[r²SCAN+U] Zn2Mn9O13 (P-1): conduction-band density-of-states effective mass = 4.3 mₑ, 300 K effective density of conduction-band states NC = 2.2e+20 cm^-3, energy difference from the first conduction band to the next with the same spin = 0.45 eV, valence-band hole effective mass = 2.8 mₑ, effective hole mass for density of states calculations = 5.1 mₑ, valence-band effective DOS at room temperature = 2.9e+20 cm^-3
[r²SCAN+rVV10] Ni2AsTe2 (P63/mmc): K0 = 42 GPa
[r2SCAN meta-GGA] ScTiB4 (P6/mmm): mass per unit volume = 4.075 g cm⁻³, average nearest-neighbour interatomic distance = 2.001 angstrom, lattice parameter along the a axis = 3.073 angstrom, unit-cell edge length c = 6.780 angstrom, average of the 12 shortest interatomic distances from the Ti site = 2.389 angstrom
[HISS] Sr2Mg3O5 (Immm), ε_[001] = -0.8%, uniaxial: softest optical mode frequency at q = 0 (negative if unstable) = -95.12 1/cm
[DFT (PBEsol)] MgCoPb (P4/nmm): softest optical mode frequency at q = 0 (negative if unstable) = 72.18 1/cm
[r2SCAN meta-GGA] AgCd2AlSe4 (Cm), +1.5% uniaxial strain along [100]: strain energy = 0.754 meV atom⁻¹, uniaxial stress (tension positive) = 0.652 GPa
[r2SCAN meta-GGA] LaCuAsO (P4/nmm): elastic constant C11 = 175 GPa, elastic constant C12 = 51.4 GPa, elastic constant C13 = 62.0 GPa, elastic constant C33 = 89.4 GPa, elastic constant C44 = 41.4 GPa, elastic constant C66 = 49.7 GPa
[HSE06 hybrid DFT] Sr2AlH7 (C2/c): computed energy gap = 4.10 eV
[r²SCAN+U] Cs2Co2PaO6 (P2_1/m): number of 5f electrons per protactinium atom in filled states = 1.5, centre of gravity of the occupied Pa 5f states with respect to the top of the valence band = -2.36 eV, number of 2p electrons per oxygen atom in filled states = 4.9, centre of gravity of the occupied O 2p states with respect to the top of the valence band = -2.67 eV
[HSE06 + SOC] KSnSb (P6_3mc), hole carriers: thermopower at 600 K for a doping level of 1e+18 cm⁻³ = 447 μV K⁻¹, thermopower at 600 K for a doping level of 1e+19 cm⁻³ = 265 μV K⁻¹, thermopower at 600 K for a doping level of 1e+20 cm⁻³ = 113 μV K⁻¹
[r²SCAN+rVV10] ZrGeSeS3 (Cmc2_1), evaluated at temperature T = 600 K: median vg of heat-carrying phonons along the direction of lowest κ = 1.3 km s⁻¹, median phonon lifetime (heat-carrying modes, minimum-κ direction) = 30 ps
[r2SCAN meta-GGA] SrPt3Zn2 (P6/mmm): Sr-site Vzz = 2.31 ×10²¹ V/m², (Vxx − Vyy)/Vzz at the Sr site = 0.00, magnitude of the Sr quadrupole coupling constant = 17.0 MHz, highest pure quadrupole resonance frequency of strontium = 2.83 MHz, Zn-site Vzz = -7.78 ×10²¹ V/m², (Vxx − Vyy)/Vzz at the Zn site = 0.00
[r²SCAN+rVV10] Ca2Sn3Bi3 (P-62m): Ca-site Vzz = -0.01 ×10²¹ V/m², Sn-site Vzz = -9.75 ×10²¹ V/m², (Vxx − Vyy)/Vzz at the Sn site = 0.47, Bi-site Vzz = -28.0 ×10²¹ V/m², (Vxx − Vyy)/Vzz at the Bi site = 0.79, magnitude of the Bi quadrupole coupling constant = 286 MHz
[r2SCAN meta-GGA] K3Na2TlF9 (P-3m1): Tl–F nearest-neighbor distance = 2.14 angstrom, Na–F nearest-neighbor distance = 2.16 angstrom, K–F nearest-neighbor distance = 2.86 angstrom
[RPA+ on HSE06's orbitals] rock salt rubidium bromide, Schottky-type pair of vacancies: formation energy E_f with isolated, fully charged constituents = 2.30 eV
[r2SCAN meta-GGA] CrCo (Cm): N_3d(EF) of Cr in states/(eV·Cr atom) = 0.99, N_3d(EF) of Co in states/(eV·Co atom) = 1.02
[r2SCAN meta-GGA] ZrCu3Si2 (C2/m): unscreened Drude plasma energy = 3.98 eV, minimum unscreened plasma energy over polarizations = 3.73 eV, first (lowest) plasmon energy = 17.63 eV, solar absorptance of an opaque sample = 45 %, VLT (10 nm film) = 23 %, hyperbolic bandwidth = 0.00 eV
[r²SCAN with HSE06's shift] Te0.52Sb0.31Ge0.17 glass (remark: a learned potential made the glass; this method failed a lab check: Tauc gap, between like materials): computed Tauc optical gap = 0.530 eV
[r²SCAN+rVV10 with HSE06 band edges] monoclinic HfZrO4 (001) [ferroelectric hafnia (100)]/Ca2Sn (001) interface: VBO (HfZrO4 relative to Ca2Sn) = -4.83 eV, CBO (HfZrO4 relative to Ca2Sn) = 0.510 eV
[r²SCAN+rVV10] Ba2YInS5 (Cmc2_1): effective hole mass parallel to b = 0.67 mₑ, hole eff. mass (c direction) = 3.0 mₑ, hole effective mass along [100] = 3.3 mₑ
[r2SCAN meta-GGA] MgZn2-type DyRe2: interband contribution to ε2 at 3 eV = 18, interband contribution to ε2 at 5 eV = 11
[r²SCAN+rVV10] CaPb2O2Cl2 (C2/m): elastic constant C44 = 19.6 GPa, elastic constant C55 = 7.9 GPa, elastic constant C66 = 19.5 GPa, elastic constant C15 = -1.8 GPa, elastic constant C25 = -3.7 GPa, elastic constant C35 = -6.2 GPa
[HSE06 hybrid DFT] Pd5Ag2Au (Cmmm): K0 = 144 GPa
[HSE06 hybrid DFT] ordered CsK0.5Na0.5S (Ibam): computed energy gap = 3.52 eV
[r²SCAN with HSE06 band edges] rutile magnesium fluoride, magnesium interstitial (remark: further charges may be stable): ZPL for capture of a valence-band hole (initial charge state 0) = 7.98 eV, mean phonon energy ħω for hole capture at q = 0 = 51 meV
[r²SCAN + SOC] RhPd6Au (P4/mmm): anisotropy constant K = 0.98 MJ/m³, magnetocrystalline anisotropy energy = 0.75 meV per magnetic atom, μ₀H_a = 6.7 T, hardness parameter κ = 3.02, upper bound on (BH)_max = 27 kJ/m³, spin part of the magnetisation = 0.37 T
[vdW-DF-cx] Nb2SiTe2 (I4/mmm): ΔHf = -0.28 eV atom⁻¹
[r²SCAN+rVV10] Tl2BeSnSe4 (I-4): conduction-band density-of-states effective mass = 4.0 mₑ, 300 K effective density of conduction-band states NC = 2e+20 cm^-3, ΔE to next CB = 0.46 eV, valence-band hole effective mass = 0.53 mₑ, effective hole mass for density of states calculations = 0.84 mₑ, valence-band effective DOS at room temperature = 1.9e+19 cm^-3
[r2SCAN meta-GGA] Ca2Ir2GaSi (P4mm): Ir–Si nearest-neighbor distance = 2.40 angstrom, Ir–Ga nearest-neighbor distance = 2.54 angstrom, Ca–Ir nearest-neighbor distance = 3.02 angstrom, Ca–Ga nearest-neighbor distance = 3.09 angstrom
[PBEsol+DMFT] VCrP8 (C2), in the unit cell of TiCrP8: highest long-lived on-site d-electron moment in the paramagnetic (PM) phase = 0.955 μ_B, maximum instantaneous local moment of a d shell = 2.111 μ_B, mass enhancement factor = 1.969
[r2SCAN meta-GGA] MgGa8Al2 (P-1): elastic constant C45 = -0.7 GPa, elastic constant C46 = -0.3 GPa, elastic constant C56 = 0.6 GPa
[r²SCAN+U] alpha-manganese dioxide: antiferromagnetic ordering temperature = 106 K, magnetic ordering temperature in the mean-field approximation = 158 K, magnon bandwidth = 34 meV, highest magnon speed = 5.2 km s⁻¹; vs experiment: Néel temperature = 24.5 K (α, bulk)